{"formula": "CrPt5", "sg": "Pm, no. 6", "case": "uniaxial [010] strain of +2.4%", "xc": "DFT (PBEsol)", "maximum first-shell bond length around platinum [angstrom]": 2.875, "average Poisson strain [%]": -0.632}